Simulation summary

intermetallic Zr4AgIn3 (I4/mmm, No. 139) by r2SCAN meta-GGA => electrons per atom (filled shells, In 5p) 2.4, band centre from the Fermi level (filled shells, In 5p) -2.62 eV